Simulation summary

| crystal | symmetry | functional | result |
|---|---|---|---|
| La8Ag2C | C2/m, monoclinic | r²SCAN | unit cell volume (Z = 2) 699.6 Å³ |
| Ba2Y2O5 | Ima2, orthorhombic | r²SCAN | unit cell volume 667.8 Å³; number of atoms in the cell 36 |
| Cd2Zn3S5 | Cm, monoclinic | Stillinger-Weber (force field) | unit cell volume (20 atoms) 433.4 Å³ |
| Ta6NbMo5 | Immm, orthorhombic | r²SCAN | unit cell volume (Z = 2) 404.5 Å³; volume per atom 16.85 Å³ |
| rock salt TaC | Fm-3m, cubic | PBEsol | unit cell volume (8 atoms) 87.80 Å³; volume per atom 10.98 Å³ |
| Sr4AsP | Cmcm, orthorhombic | PET-OMAD-S (machine-learned potential) | unit cell volume 737.5 Å³; number of atoms in the cell 24 |
| FeBr4 | I-42m, tetragonal | rVV10 | unit cell volume (10 atoms) 298.4 Å³ |
| Ti3TaAl2C2 | P3m1, trigonal | PET-MAD-S 1.6 (machine-learned potential) | unit cell volume 111.3 Å³; number of formula units Z 1 |
| YAlCO | P63mc, hexagonal | WC | unit cell volume 106.0 Å³; number of atoms in the cell 8 |
| SrSnN2O8 | C2/m, monoclinic | SevenNet-l3i5 (machine-learned potential) | unit cell volume 301.4 Å³; number of formula units Z 2; volume per atom 12.56 Å³ |
| Li3Sb | Fm-3m | PBE | unit cell volume (Z = 4) 282.3 Å³; volume per atom 17.65 Å³ |
| Mg3ScAlN4 | P21/c, monoclinic | r²SCAN | unit cell volume 838.8 Å³; number of formula units Z 8 |
| Rb7CuPu8Cl48 | P3, trigonal | r2SCAN+U | unit cell volume (64 atoms) 2133 Å³ |
| LiAuRe2O8 | I-4, tetragonal | r²SCAN | unit cell volume (Z = 2) 322.2 Å³ |
| Sn2PbCdTe4 | Cmmm, orthorhombic | vdW-DF-cx | unit cell volume 500.0 Å³; number of atoms in the cell 16; volume per atom 31.25 Å³ |
| In3AlP3As | Pmm2, orthorhombic | LDA | unit cell volume 193.5 Å³; number of formula units Z 1; volume per atom 24.19 Å³ |
| TaVPd2Al2 | P-4m2, tetragonal | vdW-DF-C09 | unit cell volume 103.8 Å³; number of formula units Z 1; volume per atom 17.30 Å³ |
| WMoRu4Ag2 | Amm2, orthorhombic | r²SCAN | unit cell volume 236.7 Å³; number of formula units Z 2 |
| Pt16BiSb | C2/m, monoclinic | HSE06 | unit cell volume (36 atoms) 570.1 Å³ |
| TaReO6 | P21, monoclinic | BEEF-vdW | unit cell volume 228.2 Å³; number of atoms in the cell 16 |
| chalcopyrite CuInSe2 | - | PET-OMat-S (machine-learned potential) | unit cell volume (16 atoms) 405.7 Å³ |
| Sr2NbTiO6 | P4/mmm | SevenNet-l3i5 (machine-learned potential) | unit cell volume (10 atoms) 130.2 Å³ |
| Co4AlIn2Ge | Pmmm, orthorhombic | r2SCAN+rVV10 | unit cell volume (8 atoms) 106.2 Å³ |
| rock-salt NaF | Fm-3m | r²SCAN | unit cell volume (8 atoms) 96.20 Å³; volume per atom 12.03 Å³ |